Mg₂Sc₂Pd₃Pt₉ (space group Cm, monoclinic), 42% unlike-species pairs, Cm ordering by DFT-HSE06 (remark: doubtful: it includes the strain energy of another functional's geometry) → energy difference ΔE with respect to the I4/mmm ordered configuration -1.754 meV per atom
LaY2MgN (space group P4/mmm) by DFT-r2SCAN → lanthanum 5d occupation number per atom 2.4, mean energy of the filled lanthanum 5d states measured from the Fermi level -1.34 eV, lanthanum 4f occupation number per atom 0.1, mean energy of the filled lanthanum 4f states measured from the Fermi level -1.82 eV, yttrium 4d occupation number per atom 1.9, mean energy of the filled yttrium 4d states measured from the Fermi level -1.44 eV